Simulation summary

## CsRb4I4Cl [Immm]
DFT-PBEsol results
mh* (harmonic average over directions): 1.215 m₀
GH: 5.50 GPa
Young's modulus (Voigt–Reuss–Hill average): 14.16 GPa
Γ-point frequency of the computational cell's topmost phonon branch: 103.3 cm-1
excess enthalpy over a mechanical mixture of Immm CsRb4I5 and Immm CsRb4Cl5: 11.95 meV atom⁻¹
Hill-averaged Poisson ratio: 0.288

## VRh2 [Immm, orthorhombic]
DFT-r2SCAN results
cell volume per atom: 13.5 Å3/atom

## BiF5 [I4/m]
r2SCAN+rVV10 results
K/G: 1.43
longitudinal wave speed cL: 3.15 km s⁻¹
transverse wave speed cT: 1.90 km s⁻¹
Debye velocity: 2.10 km s⁻¹
θ_Debye: 259 K
amorphous limit of the lattice thermal conductivity: 0.66 W/mK

## Y3RhPtIn3Ge [P-6, hexagonal]
DFT-r2SCAN results
imaginary part of the dielectric constant due to interband transitions at 0.5 eV: 24
imaginary part of the dielectric constant due to interband transitions at 0.75 eV: 23
imaginary part of the dielectric constant due to interband transitions at 1 eV: 24
imaginary part of the dielectric constant due to interband transitions at 1.25 eV: 19
imaginary part of the dielectric constant due to interband transitions at 1.5 eV: 24
imaginary part of the dielectric constant due to interband transitions at 2 eV: 21

## Ca2AuO2Cl [R-3m, rhombohedral], ε_biax = +2% in the (0001) plane, all other strains zero
DFT-HSE06 results
remark: doubtful: the k-points may have missed a band edge, or a crossing of bands
calculated bandgap: 4.13 eV

## η-Hf3N2 [R-3m], (01-12) surface
DFT-r2SCAN results
vacuum work function: 3.60 eV

## Tl3GdBr6 [P21/c, monoclinic]
r2SCAN+rVV10 results
magnetization: 0.23 T

## AlSb [Cm, monoclinic], (010)-oriented surface, thickness t = 6.4 Å
WC results
remark: doubtful: it includes the strain energy of another functional's geometry
surface energy γ: 0.47 J m⁻²